Simulation summary

According to r2SCAN+rVV10, LiCaSb (#62) has a DOS effective mass of electrons mde of 0.89 m₀, a lightest principal electron mass of 0.25 m₀, a heaviest principal electron mass of 1.07 m₀, a splitting between the lowest and next conduction bands at the conduction band minimum of 0.59 eV, a DOS effective mass md* for holes of 0.35 m₀ and a mh* along the lightest direction of 0.15 m₀. According to r2SCAN+rVV10, BeAl2Te4 (#121) has a cell volume per atom of 28.8 Å^3/atom. According to r2SCAN+rVV10, Cs2Ni3As3 (#187) has a cell volume per atom of 24.1 Å^3/atom. According to r2SCAN, 211 MAX phase Zr2AlC has a hyperbolic bandwidth of 0.00 eV, a C* of 8, a L* colour parameter of 70, a redness (a*) of 6, a colour coordinate b* of -5 and a smallest eigenvalue of the plasma frequency tensor of 2.01 eV.